DFT results

Compound  Space group  System  Method  Remark  Result
Ni₃Ga₇  No. 229  holes  r2SCAN with spin–orbit coupling  The undoped crystal's own electrons and holes change the coefficient by 10 μV/K or more up to 10²¹ per cm³ at 300 K, up to 10²¹ at 600 K and up to 10²¹ at 900 K, and the second set's often at heavier doping and lower temperature too. Those values, of which some even have their sign reversed, hang on the overlap, and on giving electrons and holes the same relaxation time. HSE06 gives these bands no gap  thermoelectric power (TEP) at 900 K with doping of 1e+18 per cubic centimetre -10 μV/K; thermoelectric power (TEP) at 900 K with doping of 1e+19 per cubic centimetre -10 μV/K; thermoelectric power (TEP) at 900 K with doping of 1e+20 per cubic centimetre -11 μV/K; thermoelectric power (TEP) at 900 K with doping of 1e+21 per cubic centimetre -13 μV/K
Cu₃Au(111)–V-terminated SrVO₃(001) interface  -  -  r2SCAN+rVV10  -  interfacial work of separation 1.13 J m⁻²; interfacial work of adhesion (bounded above by 2γ of the metal) 1.13 J m⁻²; contact angle θ 108 degrees; equilibrium interfacial distance d_0 2.24 Å
La3Co4Ni2  C2/m  -  DFT-r2SCAN  metallic, and in good metals electrons carry most of the heat  B/G 2.85; longitudinal sound velocity v_L 4.16 km s⁻¹; transverse sound velocity 2.03 km s⁻¹; average acoustic velocity 2.28 km s⁻¹; T_Debye 252 K; amorphous limit of the lattice thermal conductivity 0.63 W m-1 K-1
LaV₃O₉  No. 11  -  DFT-r2SCAN  -  m*_h,b 5.0 m₀; valence-band hole effective mass at an angle of 24° to c 5.1 m₀; hole effective mass at 24° from the a* axis 28 m₀